{"compound": "BeHg5S4Te2", "space_group": "P3m1", "system": "with the lattice vectors of BeCd5S4Te2", "method": "HSEsol", "calculated band gap [eV]": 0.00}